Simulation summary

NiAs-type vanadium phosphide in P63/mmc by GGA-PBEsol → ρab (phonon-limited, 300 K) 38.06 uOhm cm, c-axis resistivity due to electron-phonon scattering at 300 K 21.98 uOhm cm, electronic mean free path at T = 300 K 5.257 nm